DFT results

| Formula | Symmetry | System | Theory | Remark | Result |
|---|---|---|---|---|---|
| AlIr6Cd5 | Immm | - | PET-OMat-S (machine-learned potential) | without LO-TO splitting | maximum zone-center phonon frequency (no LO-TO splitting) 334 cm⁻¹ |
| KNi3AlSi3O10(OH)2 | P1 | - | r2SCAN+U | - | electron effective mass perpendicular to the ab plane 0.63 m₀; me* perpendicular to that axis 0.48 m₀ |
| a-Ga0.1Si0.28Se0.62 | - | - | r2SCAN+rVV10 | a learned potential made the glass; its conductivities tend to be high | Cahill-Pohl minimum thermal conductivity at room temperature 0.33 W/m·K; high-temperature minimum thermal conductivity (Cahill model) 0.34 W/m·K; longitudinal acoustic velocity 2.70 km s⁻¹; shear wave velocity 1.52 km s⁻¹ |
| La8AsSe3S4 | R-3m | - | r2SCAN+rVV10 | - | elastic constant C11 134 GPa; elastic constant C12 43.3 GPa; elastic constant C13 63.0 GPa; elastic constant C33 115 GPa; elastic constant C44 65.4 GPa; elastic constant C14 -28.7 GPa |
| Ag2HfF6 | P42/mnm | - | r2SCAN shifted to the HSE06 gap | - | real part of the refractive index at 589 nm with the electric field perpendicular to c 1.55; refractive index for 589 nm light polarised parallel to the c-axis 1.56 |
| LuAs0.5V0.5O4 | I41/amd | random solid solution | HSE06 | - | calculated band gap including spin-orbit coupling 4.99 eV; calculated bandgap bowing coefficient b 0.97 eV |
| a-Hf0.37Al0.33Sc0.3O1.685 | - | - | r2SCAN+rVV10 | a learned potential made the glass | Cahill-Pohl minimum thermal conductivity at room temperature 1.1 W/m·K; high-temperature minimum thermal conductivity (Cahill model) 1.2 W/m·K; longitudinal acoustic velocity 5.56 km s⁻¹; shear wave velocity 2.96 km s⁻¹ |
| titanium orthosilicate | Cmmm | on the lattice of GeSiO4 | HSE12s | - | calculated min. direct gap 3.102 eV |